HSE06 hybrid DFT run on AuFe2RbBr8 [P-1] finished: largest magnitude of the magnetisation integrated over one Fe-centred atomic sphere = 3.90 Bohr magnetons, largest magnitude of the magnetisation integrated over one Br-centred atomic sphere = 0.15 Bohr magnetons
HSE06 hybrid DFT run on FeMg10O11 [P-1] finished: largest magnitude of the magnetisation integrated over one Fe-centred atomic sphere = 3.45 Bohr magnetons
HSE06 hybrid DFT run on CuK3Cl5 [Ibam] finished: largest magnitude of the magnetisation integrated over one Cu-centred atomic sphere = 0.69 Bohr magnetons
HSE06 hybrid DFT run on VTl2Cl5 [P4/mmm] finished: largest magnitude of the magnetisation integrated over one V-centred atomic sphere = 1.74 Bohr magnetons
HSE06 hybrid DFT run on C10H14Cd2Cl4CuN4O8 [P-1] finished: largest magnitude of the magnetisation integrated over one Cu-centred atomic sphere = 0.76 Bohr magnetons
HSE06 hybrid DFT run on Rh3MgTl2F12 [R-3m] finished: largest magnitude of the magnetisation integrated over one Rh-centred atomic sphere = 0.26 Bohr magnetons
HSE06 hybrid DFT run on NbV2O6 [P1] finished: largest magnitude of the magnetisation integrated over one V-centred atomic sphere = 1.48 Bohr magnetons
HSE06 hybrid DFT run on CdMnBr4 [P2/m] finished: largest magnitude of the magnetisation integrated over one Mn-centred atomic sphere = 4.58 Bohr magnetons
HSE06 hybrid DFT run on Mn3Rb6Cl14 [P3] finished: largest magnitude of the magnetisation integrated over one Mn-centred atomic sphere = 4.32 Bohr magnetons
HSE06 hybrid DFT run on CaRb3F6 [P-1] finished: largest magnitude of the magnetisation integrated over one F-centred atomic sphere = 0.48 Bohr magnetons
HSE06 hybrid DFT run on NiAgLi2Cl6 [P1] finished: largest magnitude of the magnetisation integrated over one Ni-centred atomic sphere = 1.66 Bohr magnetons, largest magnitude of the magnetisation integrated over one Ag-centred atomic sphere = 0.39 Bohr magnetons
HSE06 hybrid DFT run on Cu2KCs2Br6 [C2/m] finished: largest magnitude of the magnetisation integrated over one Cu-centred atomic sphere = 0.30 Bohr magnetons
HSE06 hybrid DFT run on CsTlNiBr4 [P21/m] finished: largest magnitude of the magnetisation integrated over one Ni-centred atomic sphere = 1.64 Bohr magnetons
HSE06 hybrid DFT run on V3Zn2O8 [P-1] finished: largest magnitude of the magnetisation integrated over one V-centred atomic sphere = 0.79 Bohr magnetons
HSE06 hybrid DFT run on SnNiF6 [R-3] finished: largest magnitude of the magnetisation integrated over one Ni-centred atomic sphere = 1.77 Bohr magnetons
HSE06 hybrid DFT run on Na3Co(CO3)(PO4) [P21] finished: largest magnitude of the magnetisation integrated over one Co-centred atomic sphere = 2.62 Bohr magnetons
HSE06 hybrid DFT run on Cu2NaRb2Br6 [C2/m] finished: largest magnitude of the magnetisation integrated over one Cu-centred atomic sphere = 0.29 Bohr magnetons
HSE06 hybrid DFT run on VLi4Te3O12 [P2] finished: largest magnitude of the magnetisation integrated over one V-centred atomic sphere = 0.80 Bohr magnetons
HSE06 hybrid DFT run on RbFe3C4O12 [C2] finished: largest magnitude of the magnetisation integrated over one Fe-centred atomic sphere = 4.05 Bohr magnetons
HSE06 hybrid DFT run on α-CuNaPO4 finished: largest magnitude of the magnetisation integrated over one Cu-centred atomic sphere = 0.77 Bohr magnetons
HSE06 hybrid DFT run on technetium(V) oxide (Tc2O5) [C2/c] finished: largest magnitude of the magnetisation integrated over one Tc-centred atomic sphere = 0.81 Bohr magnetons, largest magnitude of the magnetisation integrated over one O-centred atomic sphere = 0.11 Bohr magnetons
HSE06 hybrid DFT run on BiMnAs2O8 [I-4m2] finished: largest magnitude of the magnetisation integrated over one Mn-centred atomic sphere = 4.33 Bohr magnetons
HSE06 hybrid DFT run on Ag(BF4)F [C2/c] finished: largest magnitude of the magnetisation integrated over one Ag-centred atomic sphere = 0.59 Bohr magnetons
HSE06 hybrid DFT run on Mo2GdFrO8 [P-3m1] finished: largest magnitude of the magnetisation integrated over one Gd-centred atomic sphere = 6.87 Bohr magnetons
HSE06 hybrid DFT run on CoTlSbF6 [P3] finished: largest magnitude of the magnetisation integrated over one Co-centred atomic sphere = 2.63 Bohr magnetons
HSE06 hybrid DFT run on TlBaPb2Cl8 [Pmmm] finished: largest magnitude of the magnetisation integrated over one Tl-centred atomic sphere = 0.33 Bohr magnetons
HSE06 hybrid DFT run on CoHgKCl6 [C2] finished: largest magnitude of the magnetisation integrated over one Co-centred atomic sphere = 2.92 Bohr magnetons, largest magnitude of the magnetisation integrated over one Cl-centred atomic sphere = 0.18 Bohr magnetons
HSE06 hybrid DFT run on IrSrO3 [Cmcm] finished: largest magnitude of the magnetisation integrated over one Ir-centred atomic sphere = 0.48 Bohr magnetons, largest magnitude of the magnetisation integrated over one O-centred atomic sphere = 0.16 Bohr magnetons
HSE06 hybrid DFT run on Cs3Tl3VBr8 [R-3m] finished: largest magnitude of the magnetisation integrated over one V-centred atomic sphere = 2.64 Bohr magnetons
HSE06 hybrid DFT run on Tl2MnF5·H2O [Cmcm] finished: largest magnitude of the magnetisation integrated over one Mn-centred atomic sphere = 3.28 Bohr magnetons
HSE06 hybrid DFT run on Ag3Na2Br8 [C2/m] finished: largest magnitude of the magnetisation integrated over one Ag-centred atomic sphere = 0.28 Bohr magnetons, largest magnitude of the magnetisation integrated over one Br-centred atomic sphere = 0.24 Bohr magnetons
HSE06 hybrid DFT run on MnMg2Br6 [P-31m] finished: largest magnitude of the magnetisation integrated over one Mn-centred atomic sphere = 4.56 Bohr magnetons